scandium iodate (Sc(IO3)3) (space group R-3, rhombohedral)
functional: r²SCAN+rVV10
vibrational entropy S_vib at T = 50 K: 31 J/(mol K)
vibrational entropy S_vib at T = 100 K: 88 J/(mol K)
vibrational entropy S_vib at T = 200 K: 200 J/(mol K)
vibrational entropy S_vib at T = 298 K: 290 J/(mol K)
vibrational entropy S_vib at T = 600 K: 482 J/(mol K)
vibrational entropy S_vib at T = 1000 K: 640 J/(mol K)

Y2PdAg (space group Fm-3m)
functional: PBEsol+DMFT
Sommerfeld coefficient: 7.680 mJ/(mol K²)

Cs3Ta(O2)4 (space group I-42m)
functional: r²SCAN
constant-volume heat capacity at 50 K: 92 J/(mol K)
constant-volume heat capacity at 100 K: 145 J/(mol K)
constant-volume heat capacity at 200 K: 208 J/(mol K)
constant-volume heat capacity at 298 K: 241 J/(mol K)
constant-volume heat capacity at 600 K: 280 J/(mol K)
constant-volume heat capacity at 1000 K: 292 J/(mol K)

V3Ga (space group P4/mmm)
functional: r²SCAN
energy above the convex hull: 45 meV atom⁻¹
cohesive energy of the solid: 4.45 eV atom⁻¹
Fermi-level density of states: 0.55 per eV per atom
γ_band: 5.20 mJ/(mol K²)
mass per unit volume: 6.69 g/cm3
lab value: V3Ga (A15 (Cr3Si type), Pm-3n): density 6.6 g/cm³; V3Ga (Pm-3n): Sommerfeld coefficient 96.8 mJ/(mol K²)

CCr6N2 (space group P-31m, trigonal)
functional: r²SCAN
energy above the convex hull: 93 meV atom⁻¹
cohesive energy of the solid: 4.53 eV atom⁻¹
Fermi-level density of states: 0.37 per eV per atom
γ_band: 7.92 mJ/(mol K²)
mass per unit volume: 6.27 g/cm3

Pt5Al3
functional: r²SCAN
excess volume relative to the pure elements: -6.42 %
formation enthalpy ΔHf: -740.8 kJ/mol
energy above the convex hull of competing phases: -2.48 kJ/mol
E: 196 GPa
bulk modulus: 220 GPa
isotropic shear modulus G: 72 GPa

Hf10CuGa2Sb5 (space group Cm), element: Sb
functional: r²SCAN+rVV10, harmonic
band-edge frequency ratio f_upper/f_lower of the first phononic bandgap calculated with r2SCAN (1 if no gap exists): 1.05
ZPVE (r²SCAN): 25.3 meV atom⁻¹
entropy of lattice vibrations at 298 K at the r2SCAN level: 679 J/(mol K)
antimony phonon band centre ωav (r2SCAN): 148 cm⁻¹
mean force constant of Sb (r2SCAN): 170 N/m
square root of the one-axis MSD of antimony atoms at 0 K calculated with the r²SCAN functional: 0.0328 Å

AlAuCa2 (space group P2_1/m, monoclinic)
functional: r²SCAN
energy above the convex hull: 61 meV atom⁻¹
cohesive energy of the solid: 3.34 eV atom⁻¹
Fermi-level density of states: 0.66 per eV per atom
γ_band: 6.24 mJ/(mol K²)
mass per unit volume: 4.68 g/cm3
formation enthalpy with spin-orbit coupling: -0.559 eV atom⁻¹

Ag2CdSiTe2Se2 (space group C2)
functional: r²SCAN+rVV10
vibrational entropy S_vib at T = 50 K: 79.2 J/(mol K)
vibrational entropy S_vib at T = 100 K: 161.6 J/(mol K)
vibrational entropy S_vib at T = 200 K: 275.2 J/(mol K)
vibrational entropy S_vib at T = 298 K: 349.6 J/(mol K)
vibrational entropy S_vib at T = 600 K: 484.8 J/(mol K)
vibrational entropy S_vib at T = 1000 K: 585.6 J/(mol K)

glassy Si0.53Mg0.31Sr0.16O1.53
functional: r²SCAN+rVV10
remark: a learned potential made the glass
phonon entropy at 300 K: 1.97 k_B per atom
ZPE: 89.0 meV atom⁻¹

H8Pd3Sc7 (space group P4/mmm, tetragonal), element: H
functional: r²SCAN, harmonic
band-edge frequency ratio f_upper/f_lower of the first phononic bandgap calculated with r2SCAN (1 if no gap exists): 3.13
ZPVE (r²SCAN): 110.8 meV atom⁻¹
entropy of lattice vibrations at 298 K at the r2SCAN level: 342 J/(mol K)
hydrogen phonon band centre ωav (r2SCAN): 1126 cm⁻¹
mean force constant of H (r2SCAN): 76 N/m
square root of the one-axis MSD of hydrogen atoms at 0 K calculated with the r²SCAN functional: 0.1241 Å

glassy S29Sb34Se37
functional: r²SCAN+rVV10
remark: a learned potential made the glass
phonon entropy at 300 K: 4.92 k_B per atom
ZPE: 26.9 meV atom⁻¹

CN3Ti6 (space group P2_1/m, monoclinic)
functional: r²SCAN
energy above the convex hull: 108 meV atom⁻¹
cohesive energy of the solid: 6.40 eV atom⁻¹
Fermi-level density of states: 0.40 per eV per atom
γ_band: 9.5 mJ/(mol K²)
mass per unit volume: 5.09 g/cm3

LaY2Ru (space group Pnma)
functional: r²SCAN
energy above the convex hull: 0.0 meV atom⁻¹
cohesive energy of the solid: 4.91 eV atom⁻¹
Fermi-level density of states: 0.92 per eV per atom
γ_band: 8.72 mJ/(mol K²)
mass per unit volume: 6.11 g/cm3

Cu2SnTe3 (space group Cc, monoclinic)
functional: r²SCAN+rVV10
energy above the convex hull: 19 meV atom⁻¹
cohesive energy of the solid: 3.36 eV atom⁻¹
Fermi-level density of states: 0.05 per eV per atom
γ_band: 0.78 mJ/(mol K²)
mass per unit volume: 6.16 g/cm3
formation enthalpy with spin-orbit coupling: -0.144 eV atom⁻¹
lab value: Cu2SnTe3 (cubic, F-43m): density 6.28 g/cm³ (calculated from X-ray cell); Cu2SnTe3 (phase not stated): formation enthalpy -118.7 kJ/mol, or -0.205 eV/atom (298 K, EMF)

ordered ZrAs0.2P0.8 (space group Immm, orthorhombic)
functional: r²SCAN
energy above the convex hull: 72 meV atom⁻¹
cohesive energy of the solid: 5.95 eV atom⁻¹
Fermi-level density of states: 0.45 per eV per atom
γ_band: 2.12 mJ/(mol K²)
mass per unit volume: 5.76 g/cm3

CoNi2Pt (space group P4/mmm, tetragonal)
functional: PBEsol+DMFT
Sommerfeld coefficient: 72.68 mJ/(mol K²)

NaTl-type CdLi (space group Fd-3m, cubic)
functional: r²SCAN
energy above the convex hull: 0.0 meV atom⁻¹
cohesive energy of the solid: 1.59 eV atom⁻¹
Fermi-level density of states: 0.31 per eV per atom
γ_band: 1.48 mJ/(mol K²)
mass per unit volume: 5.34 g/cm3

IrRuSi2Yb (space group I-4m2, tetragonal)
functional: r²SCAN
energy above the convex hull: 0.0 meV atom⁻¹
cohesive energy of the solid: 5.97 eV atom⁻¹
Fermi-level density of states: 0.82 per eV per atom
γ_band: 9.65 mJ/(mol K²)
mass per unit volume: 10.57 g/cm3
formation enthalpy with spin-orbit coupling: -1.023 eV atom⁻¹

NiSiGe (space group P4/mmm)
functional: PBEsol+DMFT
Sommerfeld coefficient: 2.589 mJ/(mol K²)

P2Sr (space group P2_1/m, monoclinic)
functional: r²SCAN
energy above the convex hull: 95 meV atom⁻¹
cohesive energy of the solid: 3.72 eV atom⁻¹
Fermi-level density of states: 0.20 per eV per atom
γ_band: 1.41 mJ/(mol K²)
mass per unit volume: 3.58 g/cm3

tungsten trioxide (WO3) (space group Pnma, orthorhombic)
functional: r²SCAN+U+rVV10, harmonic, at constant volume
vibrational heat capacity Cv at 298 K from r2SCAN+U harmonic phonons: 72.4 J/(mol K)
lab value: WO3 (P21/c): heat capacity 73.76 J/(mol K) (298 K)

Lu2SbTe (space group P4/mmm, tetragonal)
functional: GGA-PBEsol
lowest zone-center optical phonon frequency (negative if imaginary): 32.75 cm⁻¹
coefficient of linear expansion at 300 K averaged over the three principal axes: 11.88 ppm/°C
CTE perpendicular to c at 300 K: 12.25 ppm/°C
linear thermal expansion coefficient parallel to the c axis at 300 K: 11.12 ppm/°C
Grüneisen parameter at 300 K: 1.669
constant-pressure heat capacity (Cp) at 300 K: 100.08 J/(mol K)

Ag2In3La3Rh (space group P-62m, hexagonal)
functional: r²SCAN
energy above the convex hull: 39 meV atom⁻¹
cohesive energy of the solid: 3.95 eV atom⁻¹
Fermi-level density of states: 0.83 per eV per atom
γ_band: 17.55 mJ/(mol K²)
mass per unit volume: 7.93 g/cm3

amorphous Al55Si30La15 oxynitride with 26% N
functional: r²SCAN+rVV10
remark: a learned potential made the glass
phonon entropy at 300 K: 1.78 k_B per atom
ZPE: 91.1 meV atom⁻¹

AlF6Mg (space group Fm-3m, cubic)
functional: r²SCAN
vibrational entropy S_vib at T = 50 K: 13.6 J/(mol K)
vibrational entropy S_vib at T = 100 K: 49.6 J/(mol K)
vibrational entropy S_vib at T = 200 K: 124.8 J/(mol K)
vibrational entropy S_vib at T = 298 K: 185.6 J/(mol K)
vibrational entropy S_vib at T = 600 K: 310.4 J/(mol K)
vibrational entropy S_vib at T = 1000 K: 408.8 J/(mol K)

Pd4Au3Zn (space group I4/mmm)
functional: r²SCAN
energy above the convex hull: 24 meV atom⁻¹
cohesive energy of the solid: 3.75 eV atom⁻¹
Fermi-level density of states: 0.51 per eV per atom
γ_band: 9.52 mJ/(mol K²)
mass per unit volume: 14.3 g/cm3
formation enthalpy with spin-orbit coupling: -0.239 eV atom⁻¹

BaNiSb2 (space group Cmcm, orthorhombic)
functional: r²SCAN+rVV10
energy above the convex hull: 7 meV atom⁻¹
cohesive energy of the solid: 3.92 eV atom⁻¹
Fermi-level density of states: 0.35 per eV per atom
γ_band: 3.28 mJ/(mol K²)
mass per unit volume: 7.04 g/cm3
formation enthalpy with spin-orbit coupling: -0.742 eV atom⁻¹

B19 PtTi
functional: PBEsol+DMFT
Sommerfeld coefficient: 5.690 mJ/(mol K²)

VNi3Ir (space group Cm)
functional: r²SCAN
energy above the convex hull: 56 meV atom⁻¹
cohesive energy of the solid: 5.36 eV atom⁻¹
Fermi-level density of states: 1.06 per eV per atom
γ_band: 12.45 mJ/(mol K²)
mass per unit volume: 11.86 g/cm3
formation enthalpy with spin-orbit coupling: -0.215 eV atom⁻¹

ordered Mg0.5Hg0.5Se (space group Pmn2_1, orthorhombic)
functional: r²SCAN+rVV10
vibrational entropy S_vib at T = 50 K: 18.6 J/(mol K)
vibrational entropy S_vib at T = 100 K: 37.4 J/(mol K)
vibrational entropy S_vib at T = 200 K: 65.0 J/(mol K)
vibrational entropy S_vib at T = 298 K: 83.4 J/(mol K)
vibrational entropy S_vib at T = 600 K: 117.2 J/(mol K)
vibrational entropy S_vib at T = 1000 K: 142.4 J/(mol K)

MgSc2Nb3N6 (space group C2/m)
functional: r²SCAN
energy above the convex hull: 110 meV atom⁻¹
cohesive energy of the solid: 6.39 eV atom⁻¹
Fermi-level density of states: 0.26 per eV per atom
γ_band: 7.3 mJ/(mol K²)
mass per unit volume: 6.14 g/cm3